Simulation summary

At the DFT (r2SCAN) level, MgCdZn₂O₄ in Pmm2 (remark: doubtful) shows a hole eff. mass (directional harmonic avg.) of 0.744 m_e.